Computed values

Formula; Space group; System; Functional; Surface IP [eV]
Te2O5; P21; (001) face; r²SCAN; 7.43
Th2O(PO4)2; Cmce; (001) face, O-terminated, with P beneath, from the bulk band edges; HSE; 9.97